formula  symmetry  method  result
CeInOSe2  P4/nmm  r2SCAN  Ce–O nearest-neighbor distance 2.35 angstrom; In–Se nearest-neighbor distance 2.62 angstrom
Co$_{2}$BPSe$_{6}$  No. 2  r2SCAN+rVV10  E$_{form}$ -0.3 eV atom⁻¹